{"formula": "Mo2Fe3Si", "sg": "P63/mmc", "xc": "r²SCAN", "volume of the conventional unit cell [Å³]": 152.5, "number of atoms in the cell": 12}
{"formula": "TlLi3Na2I6", "sg": "C2/m, #12", "xc": "r2SCAN+rVV10", "volume of the conventional unit cell (24 atoms) [Å³]": 751.9}
{"formula": "Zr3C", "sg": "C2/m", "xc": "MACE-MPA-0 (machine-learned potential)", "volume of the conventional unit cell (Z = 2) [Å³]": 151.8, "volume per atom [Å³]": 18.97}
{"formula": "VTe2", "sg": "P-6m2, #187", "xc": "r2SCAN+rVV10", "volume of the conventional unit cell [Å³]": 312.1, "number of formula units Z": 4}
{"formula": "layered perovskite Nb2Sr2O7", "sg": "Cmc2_1, #36", "xc": "PBE", "volume of the conventional unit cell [Å³]": 627.4, "number of formula units Z": 4}
{"formula": "GePo", "sg": "P2_13, #198", "xc": "r2SCAN+rVV10", "volume of the conventional unit cell (8 atoms) [Å³]": 232.5, "volume per atom [Å³]": 29.06}
{"formula": "Sr2YbNbO6", "sg": "P21/c", "xc": "r²SCAN", "volume of the conventional unit cell (Z = 2) [Å³]": 276.6, "volume per atom [Å³]": 13.83}
{"formula": "Sn2GeSi6C", "sg": "Cm", "xc": "PET-MAD-S 1.6 (machine-learned potential)", "volume of the conventional unit cell [Å³]": 416.1, "number of formula units Z": 2}
{"formula": "Y2Ni8InSnAl4", "sg": "C2/m", "xc": "r²SCAN", "volume of the conventional unit cell (Z = 2) [Å³]": 497.4, "volume per atom [Å³]": 15.54}
{"formula": "γ-MnS", "sg": "P6_3mc, #186", "xc": "r2SCAN+rVV10", "volume of the conventional unit cell [Å³]": 84.32, "number of atoms in the cell": 4}
{"formula": "CrV4Te4", "sg": "I4/m, #87", "xc": "PBEsol", "volume of the conventional unit cell [Å³]": 349.7, "number of formula units Z": 2, "volume per atom [Å³]": 19.43}
{"formula": "Y3PdGa2", "sg": "P4/mmm", "xc": "PET-OMat-S (machine-learned potential)", "volume of the conventional unit cell (Z = 1) [Å³]": 135.4}
{"formula": "PdAu2F5", "sg": "C2/m", "xc": "r2SCAN+D3(BJ)", "volume of the conventional unit cell [Å³]": 243.7, "number of atoms in the cell": 16}
{"formula": "SnGe4C", "sg": "P3m1", "xc": "GAM", "volume of the conventional unit cell (Z = 1) [Å³]": 138.5}
{"formula": "Li4Cl3Br", "sg": "R-3m", "xc": "PBEsol", "volume of the conventional unit cell (hexagonal axes, 24 atoms) [Å³]": 417.8}
{"formula": "Sc2BC2", "sg": "I4/mmm, #139", "xc": "r²SCAN", "volume of the conventional unit cell (Z = 2) [Å³]": 118.4, "volume per atom [Å³]": 11.84}
{"formula": "Bi2LaLi3", "sg": "P-3m1, #164", "xc": "PET-OMat-S (machine-learned potential)", "volume of the conventional unit cell [Å³]": 148.2, "number of formula units Z": 1}
{"formula": "V2TaN", "sg": "C2/m, #12", "xc": "r²SCAN", "volume of the conventional unit cell [Å³]": 98.64, "number of formula units Z": 2}
{"formula": "Ga2Tl2S3Te", "sg": "P3m1, #156", "xc": "r2SCAN+D3(BJ)", "volume of the conventional unit cell [Å³]": 214.7, "number of formula units Z": 1}
{"formula": "CuO", "sg": "Fm-3m", "xc": "PBE", "volume of the conventional unit cell (8 atoms) [Å³]": 76.53, "volume per atom [Å³]": 9.567}
{"formula": "TiSiB", "sg": "Pnma, #62", "xc": "r²SCAN", "volume of the conventional unit cell (12 atoms) [Å³]": 129.0}
{"formula": "GeC", "sg": "P6_3/mmc, #194", "xc": "LDA", "volume of the conventional unit cell [Å³]": 61.26, "number of atoms in the cell": 4, "volume per atom [Å³]": 15.32}
{"formula": "K3Ta2AsS11", "sg": "Cc", "xc": "r2SCAN0", "volume of the conventional unit cell (Z = 4) [Å³]": 1731}
{"formula": "Co2TcTi", "sg": "Fm-3m, #225", "xc": "PBE", "volume of the conventional unit cell [Å³]": 211.2, "number of atoms in the cell": 16}
{"formula": "YKGeS3", "sg": "Pnma, #62", "xc": "r2SCAN+rVV10", "volume of the conventional unit cell (24 atoms) [Å³]": 604.8}
{"formula": "Cu2NbTi", "sg": "P-6m2, #187", "xc": "PBE", "volume of the conventional unit cell [Å³]": 60.19, "number of atoms in the cell": 4}
{"formula": "ZnGa2SiP4", "sg": "I-42m", "xc": "r²SCAN", "volume of the conventional unit cell (16 atoms) [Å³]": 313.1}
{"formula": "Sr3SiO", "sg": "Pnma, #62", "xc": "r²SCAN", "volume of the conventional unit cell [Å³]": 513.0, "number of atoms in the cell": 20}
{"formula": "AlIr2Mg", "sg": "Fm-3m, #225", "xc": "MACE-MPA-0 (machine-learned potential)", "volume of the conventional unit cell [Å³]": 228.9, "number of formula units Z": 4}
{"formula": "ZnAu2SnTe3S", "sg": "Cc", "xc": "r2SCAN+rVV10", "volume of the conventional unit cell (Z = 4) [Å³]": 919.4}
{"formula": "Cu3Sc3Sb4", "sg": "I-43d, #220", "xc": "r²SCAN", "volume of the conventional unit cell (40 atoms) [Å³]": 799.6, "volume per atom [Å³]": 19.99}
{"formula": "CSi2", "sg": "P-3m1", "xc": "PET-MAD-S 1.6 (machine-learned potential)", "volume of the conventional unit cell [Å³]": 78.67, "number of atoms in the cell": 6}